{"formula": "RaBi₂O₆", "sg": "P-31m", "xc": "PBEsol", "conventional cell volume (Z = 1) [Å³]": 161.7}
{"formula": "Mn₄Fe₂Ga₃", "sg": "I4/mmm", "xc": "r2SCAN", "unit cell volume (18 atoms) [Å³]": 244.1}